Simulation summary

[PBEsol] Ca2Cd2AsS2Cl [Imm2]: volume of the unit cell = 374.8 Å³, number of formula units Z = 2
[PBE] WC-type hafnium(III) nitride: volume of the unit cell (2 atoms) = 24.18 Å³
[r2SCAN] rubidium strontium plutonium oxide (Rb2SrPu2O7) [I4/mmm]: volume of the unit cell = 418.6 Å³, number of atoms in the cell = 24
[r2SCAN] α-PbO2 [Pbcn]: volume of the unit cell = 164.4 Å³, number of atoms in the cell = 12
[r2SCAN] Ca2WPN5 [Cc]: volume of the unit cell = 582.5 Å³, number of formula units Z = 4
[HSE06] Ba3Ge8Si4O27 [C2]: volume of the unit cell = 1079 Å³, number of formula units Z = 2, volume per atom = 12.85 Å³
[revPBE] YCu2 [Imma]: volume of the unit cell = 222.6 Å³, number of formula units Z = 4
[LAK] gold tin antimonide (AuSn2Sb) [R-3m]: volume of the unit cell (hexagonal axes, 12 atoms) = 339.1 Å³, volume per atom = 28.26 Å³